Simulation summary

TaAl intermetallic (space group P6$_{3}$/mmc); PBEsol; density of states within about 0.2 eV of the Fermi energy: 0.498 states/eV per atom; mean Fermi speed: 5.776 10⁵ m/s; isotropic shear modulus μ (Hill approximation): 98.55 GPa; E$_{VRH}$: 246.6 GPa; C11: 287.6 GPa; C12: 127.3 GPa
niobium nickel silicide NbNi$_{2}$Si$_{3}$ (space group P-4m2); r2SCAN; mass density: 5.754 g/cm3; mean nearest-neighbor separation: 2.382 Å; a-axis length: 3.868 Å; cell parameter along the c axis: 5.683 Å; average nearest-neighbor distance at the 4-coordinate Nb site: 2.455 Å